Within r²SCAN, PbCd4Se5 (I-4) is found to have a unit cell volume (20 atoms) of 615.8 Å³.

Within CHGNet 0.3.0 (machine-learned potential), SnO (tin monoxide) (Fm-3m) is found to have a volume of the unit cell of 134.1 Å³, a number of atoms in the cell of 8 and a volume per atom of 16.76 Å³.

Within MACE-MPA-0 (machine-learned potential), InAl₃SbAs₃ (Pmm2) is found to have a unit cell volume of 210.7 Å³, a number of formula units Z of 1 and a volume per atom of 26.34 Å³.

Within r²SCAN, BiHg₂F₅ (Pmc2₁) is found to have a cell volume V (Z = 2) of 299.0 Å³.

Within HISS, Li4IrO4 (I4/m) (remark: not the ground state) is found to have a volume of the conventional unit cell (Z = 2) of 187.4 Å³.

CaNiIn₂ (Cmcm) was studied in r²SCAN, where its volume of the unit cell (Z = 4) equals 336.3 Å³ and its volume per atom equals 21.02 Å³.

Within PBE, Ta₃B₄C (R-3m) is found to have a cell volume (hexagonal axes) of 232.8 Å³ and a number of atoms in the cell of 24.

Within r²SCAN, Ti₃V₃CN₅ (P3m1) is found to have a conventional cell volume of 110.0 Å³ and a number of atoms in the cell of 12.

Within PBE+D3(BJ), CuAlCl₂Br₂ (Cm) is found to have a volume of the conventional unit cell of 278.7 Å³ and a number of formula units Z of 2.

Within r²SCAN+D4, YCl₂ (yttrium dichloride) (P6₃/mmc) is found to have a conventional cell volume (Z = 2) of 155.5 Å³.

SrVO₂(PO₄) (P2₁/c) was studied in r²SCAN, where its unit-cell volume (Z = 4) equals 456.8 Å³.

Within TM, MoSi2-type Au₂Al (I4/mmm) is found to have a unit cell volume (6 atoms) of 96.59 Å³.

Within GFN1-xTB (tight binding), GeBi₄Te₇ (P-3m1) is found to have a cell volume V of 346.5 Å³, a number of atoms in the cell of 12 and a volume per atom of 28.88 Å³.

Within r²SCAN+rVV10, Cs₂PtGe₂ (P-1) is found to have a unit cell volume (Z = 2) of 319.0 Å³.

Cd₅O₂(PO₄)₂ (P2₁/c) was studied in r²SCAN+rVV10, where its cell volume equals 421.6 Å³ and its number of atoms in the cell equals 34.

Sr2TlSi2 (Cmmm) was studied in r²SCAN, where its cell volume (10 atoms) equals 280.3 Å³ and its volume per atom equals 28.03 Å³.

Bi2ZnSnO6 (P21/c) was studied in r²SCAN, where its cell volume (Z = 2) equals 257.0 Å³.

Within HSE06, Be₃CdTe₄ (P-43m) is found to have a unit cell volume of 202.9 Å³ and a number of atoms in the cell of 8.

Within r²SCAN, BaSrCu₂S₃ (P2₁) is found to have a unit cell volume (Z = 2) of 318.2 Å³.

GaBPAs (R3m) was studied in r²SCAN, where its cell volume (hexagonal axes, 12 atoms) equals 203.2 Å³.

KNaSeS₂ (Cmc2₁) was studied in r²SCAN+rVV10, where its volume of the unit cell (20 atoms) equals 489.0 Å³.

Within r²SCAN, Rb₂MnSe₂ (Ibam) is found to have a cell volume of 660.6 Å³ and a number of atoms in the cell of 20.

Within r²SCAN+rVV10, Nb₈Ru (Fmmm) is found to have a conventional cell volume (Z = 4) of 621.4 Å³.

In₅GaP₆ (P3m1) was studied in PBEsol, where its unit-cell volume (Z = 1) equals 294.0 Å³.